Ho2MgGe2 (P4/mbm), (221) surface | DFT-r2SCAN | work function: 3.69 eV
NaLaPb2 (P4/mmm), (111) surface | DFT (LDA) | work function: 3.51 eV
Ni₇PtSi₈ (P1̄, No. 2), (112̄) face, spin-paired calculation | DFT-r2SCAN | work function: 5.17 eV
TbTc2 (P63/mmc), (0001) surface, ending in Tb over 3 Tc | DFT-r2SCAN | work function: 2.23 eV
UOs₃B (Pm3̄m, No. 221), (111) face | DFT-PBEsol | work function: 4.58 eV
Ba7Al13 (P-3m1), (0001) surface, ending in half a plane of Ba over Al | DFT-r2SCAN | work function: 2.21 eV
MgAl₂B₆, (101̄0) thin film, ~14 Å slab cut parallel to {11-20} of the hexagonal parent structure, with In occupying the outermost Al sites | DFT-PBEsol | work function: 4.18 eV
TiCoP (Pnma, No. 62), (210) face, outermost layer P, subsurface Ti | DFT-r2SCAN | work function: 4.32 eV
TiIrAu (C2/m, No. 12), (100) face, 4.4 Å thick | GAM | work function: 4.48 eV
SrMg₄Ga₂ (Cmmm, No. 65), (100) face, 11.3 Å thick | HISS | work function: 3.75 eV
VSi₂ (Ccce, No. 68), (111) face | DFT-r2SCAN | work function: 4.42 eV; vs experimental value: VSi2 (P6222): work function = 3.2 eV (298 K)
SrLa₃Cr₄O₁₂ (Cm, No. 8), (110) face, outermost layer 2 O, subsurface O and La₂Cr₂ | DFT-r2SCAN | work function: 4.92 eV
Au₂GaSb (I4̄2d, No. 122), (110) face, 8.0 Å thick | DFT-r2SCAN (remark: doubtful: the cells may differ in a second way, such as a distortion that only some of them made, so their differences needn't come from the stated change) | work function: 4.77 eV
RbPt₄Ge₄ (I4/m, No. 87), (130) face | DFT-r2SCAN | work function: 3.76 eV
ZrZnGa₂ (P4/mmm, No. 123), (111) face | DFT-r2SCAN | work function: 4.45 eV
W₂B₃ (Imm2, No. 44), (100) face, 9.1 Å thick | DFT-PBEsol | work function: 5.14 eV
Nb₈Mn (I4/mmm, No. 139), (210) face | DFT-r2SCAN | work function: 3.87 eV
BiO₂ (C2/c, No. 15), (001) face, 11.9 Å thick | r²SCAN+D3(BJ) | work function: 6.62 eV
YScSb (P4/nmm), (100) surface, ending in YScSb over YScSb | DFT-r2SCAN | work function: 3.42 eV
Ir2ZnB2 (I4/mmm), (101) surface, ending in Zn over B | DFT-r2SCAN | work function: 3.97 eV
B2 TiCo, (110) face, outermost layer TiCo, subsurface TiCo | DFT-r2SCAN | work function: 4.17 eV
CaPd5P2 (Immm), (001) surface, ending in 2 Pd over 2 P | DFT-r2SCAN | work function: 4.66 eV
HfAuIn (Cmcm, No. 63), (001) face, 6.8 Å thick | r²SCAN+SOC | work function: 3.75 eV
SrAg5Se4 (Immm), (100) surface, 4.2 Å film | DFT-r2SCAN | work function: 4.96 eV